First-principles data

According to r²SCAN, InGaPAs (P3m1) has a volume of the unit cell of 97.00 Å³ and a number of atoms in the cell of 4.

According to MACE-MPA-0 (machine-learned potential), B2HfTa (#123) has a volume of the unit cell (4 atoms) of 52.63 Å³.

At the PBE level, Ba3S6W (#225) shows a volume of the unit cell of 1172 Å³ and a number of atoms in the cell of 40.

At the r²SCAN+U level, Zn2Ni11O13 (Immm) shows a volume of the unit cell (52 atoms) of 480.5 Å³.

At the PET-OMat-S (machine-learned potential) level, MnNbO4 (#65) (remark: not the ground state) shows a volume of the unit cell of 143.8 Å³, a number of formula units Z of 2 and a volume per atom of 11.98 Å³.

According to PET-OMat-S (machine-learned potential), AlAsGa4Sb4 (#8) has a volume of the unit cell of 576.9 Å³ and a number of formula units Z of 2.

According to r²SCAN, BiO4Te (#5) has a volume of the unit cell of 672.0 Å³ and a number of atoms in the cell of 48.

According to PBEsol, CaSbSn2 (#123) has a volume of the unit cell (4 atoms) of 104.5 Å³ and a volume per atom of 26.13 Å³.

According to MACE-MPA-0 (machine-learned potential), ordered Sc0.5In0.5N (#141) has a volume of the unit cell of 195.8 Å³, a number of atoms in the cell of 16 and a volume per atom of 12.24 Å³.

At the PBE level, orthorhombic B3Ni4 shows a volume of the unit cell (Z = 4) of 236.3 Å³ and a volume per atom of 8.440 Å³.

According to PBEsol, CuAu-ordered copper gallium telluride has a volume of the unit cell (Z = 1) of 107.5 Å³.

According to vdW-DF2, C8Si7Sn (#216) has a volume of the unit cell of 742.0 Å³ and a number of formula units Z of 4.

According to rev-vdW-DF2, CGePbTe (#156) has a volume of the unit cell of 86.78 Å³ and a number of atoms in the cell of 4.

At the HSE06 level, Au5CoFePt (#25) shows a volume of the unit cell (8 atoms) of 131.2 Å³.

According to HSE06+D3, Bi6S2Se4Te3 (#2) has a volume of the unit cell of 456.3 Å³, a number of formula units Z of 1 and a volume per atom of 30.42 Å³.

According to r²SCAN, rock-salt PrN (Fm-3m) has a volume of the unit cell (8 atoms) of 141.8 Å³.

At the PBEsol level, AgHfZr (#129) shows a volume of the unit cell of 120.5 Å³ and a number of formula units Z of 2.

According to PBEsol, AlAs3B2 (#186) has a volume of the unit cell (12 atoms) of 197.5 Å³.

According to r²SCAN+rVV10, Sr2PbNbO6 (P4/mmm) has a volume of the unit cell of 146.0 Å³, a number of formula units Z of 1 and a volume per atom of 14.60 Å³.

At the PBEsol level, CrSb2 (Pnn2) shows a volume of the unit cell (6 atoms) of 130.8 Å³.

At the PET-MAD-S 1.6 (machine-learned potential) level, KLaO6Zr2 (#121) shows a volume of the unit cell of 276.8 Å³ and a number of atoms in the cell of 20.

At the r²SCAN level, CuIn3Lu3Zn2 (#189) shows a volume of the unit cell of 185.0 Å³, a number of atoms in the cell of 9 and a volume per atom of 20.55 Å³.

According to LDA, yttrium(III) selenide (Y2Se3) (#166) has a volume of the unit cell (hexagonal axes) of 396.9 Å³ and a number of formula units Z of 3.

According to r²SCAN+rVV10, Nb3Te8V (#187) has a volume of the unit cell (12 atoms) of 324.7 Å³.